rhombohedral Zn3GaAl4 (R3m, #160) was studied in DFT-r2SCAN, where its shear modulus G equals 22 GPa and its modulus of elasticity equals 61 GPa.